Q: What does r2SCAN + SOC give for orthorhombic titanium diphosphide (TiP₂) in Pnma (remark: The undoped crystal's own electrons and holes change the coefficient by 10 μV/K or more up to 10²¹ per cm³ at 300 K, up to 10²¹ at 600 K and up to 10²¹ at 900 K, and the second set's often at heavier doping and lower temperature too. Those values, of which some even have their sign reversed, hang on the overlap, and on giving electrons and holes the same relaxation time. r2SCAN can close a real gap)?
A: The ratio of electrical conductivity to relaxation time at 300 K without doping is 95 ×10¹⁸ per Ω m s, the ratio of electrical conductivity to relaxation time at 600 K without doping is 100 ×10¹⁸ per Ω m s and the ratio of electrical conductivity to relaxation time at 900 K without doping is 110 ×10¹⁸ per Ω m s.

Q: What does r2SCAN + SOC give for tetragonal CuZrSiAs in P4/nmm (remark: The undoped crystal's own electrons and holes change the coefficient by 10 μV/K or more up to 10²¹ per cm³ at 300 K, up to 10²¹ at 600 K and up to 10²¹ at 900 K, and the second set's often at heavier doping and lower temperature too. Those values, of which some even have their sign reversed, hang on the overlap, and on giving electrons and holes the same relaxation time. r2SCAN can close a real gap. HSE06 gives these bands no gap)?
A: The intrinsic a-axis conductivity normalised by the relaxation time τ at 300 K is 290 ×10¹⁸ per Ω m s, the intrinsic a-axis conductivity normalised by the relaxation time τ at 600 K is 290 ×10¹⁸ per Ω m s, the intrinsic a-axis conductivity normalised by the relaxation time τ at 900 K is 280 ×10¹⁸ per Ω m s, the undoped electrical conductivity over relaxation time along the c axis at 300 K is 87 ×10¹⁸ per Ω m s, the undoped electrical conductivity over relaxation time along the c axis at 600 K is 88 ×10¹⁸ per Ω m s and the undoped electrical conductivity over relaxation time along the c axis at 900 K is 90 ×10¹⁸ per Ω m s.

Task: estimate the HSE06 + SOC result for cubic hafnium disulphide (HfS₂) in Fd-3m.
Answer: ratio of electrical conductivity to relaxation time at 900 K without doping 0.0017 ×10¹⁸ per Ω m s

Task: estimate the r2SCAN + SOC result for trigonal Zn₂Ag₂Ba₃P₄ in P-3m1 (remark: The undoped crystal's own electrons and holes change the coefficient by 10 μV/K or more up to 10²⁰ per cm³ at 300 K, up to 10²⁰ at 600 K and up to 10²⁰ at 900 K, and the second set's often at heavier doping and lower temperature too. Those values hang on the overlap, and on giving electrons and holes the same relaxation time. r2SCAN can close a real gap).
Answer: ratio of electrical conductivity to relaxation time at 300 K without doping 13 ×10¹⁸ per Ω m s, ratio of electrical conductivity to relaxation time at 600 K without doping 15 ×10¹⁸ per Ω m s and ratio of electrical conductivity to relaxation time at 900 K without doping 17 ×10¹⁸ per Ω m s